We ran DFT-r2SCAN on Re2Ce3N6 (space group I4/mmm, tetragonal) and found that its magnetization M is 0.1 μ_B/atom.
When Mn4ZnO8 (space group R-3m, rhombohedral) is calculated with DFT-r2SCAN, the magnetization M is 0.3 μ_B/atom.
We ran DFT-r2SCAN on PdZr2Hf (space group P4/nmm, tetragonal) and found that its magnetization M is 0.0 μ_B/atom.
When SnZn26Te27 (space group F-43m, cubic) is calculated with r2SCAN+rVV10, the magnetization M is 0.0 μ_B/atom.
When C19H12CoN4O4 (space group Cc) is calculated with r2SCAN+rVV10, the magnetization M is 0.1 μ_B/atom.
We ran TPSS on MnMo2 (space group I4/mmm, tetragonal) (on the lattice of Nb2Mn) and found that its magnetization M is 0.7 μ_B/atom.
We ran DFT-r2SCAN on BaSr2BiF4 (space group P4/mmm) and found that its magnetization M is 0.0 μ_B/atom.
We ran DFT-r2SCAN on Ga4IrFeY2 (space group Amm2, orthorhombic) and found that its magnetization M is 0.0 μ_B/atom.
We ran r2SCANh on PdSi26C27 (space group F-43m, cubic) and found that its magnetization M is 0.0 μ_B/atom.
When AlGaIr2Fe2Ti2 (space group P-4m2, tetragonal) is calculated with DFT-r2SCAN, the magnetization M is 0.0 μ_B/atom.
We ran DFT-r2SCAN on AuAg4Li3Si4P8 (space group P2, monoclinic) and found that its magnetization M is 0.0 μ_B/atom.
When CrCoCuO4 (space group P4122, tetragonal) is calculated with r2SCAN+U, the magnetization M is 0.6 μ_B/atom.